r2SCAN run on KTlO2 (space group R-3m), self-trapped electron (remark: no self-trapped carrier was found) finished: trapping energy E_trap = 0.00 eV
r2SCAN run on NbAlBa2O6 (space group #225), self-trapped hole (STH) finished: trapping energy E_trap = 0.30 eV, level position above the VBM = 1.18 eV, lattice deformation energy = 0.88 eV, barrier height for site-to-site hopping = 0.11 eV
r2SCAN run on CaGeO3 (space group #2), small electron polaron finished: trapping energy E_trap = 0.34 eV, level depth from the CBM (E_CBM − E) = 2.59 eV, lattice deformation energy = 2.25 eV
r2SCAN run on MgBi2O5 (space group #61), self-trapped hole (STH) finished: trapping energy E_trap = 0.33 eV, level position above the VBM = 0.82 eV, lattice deformation energy = 0.49 eV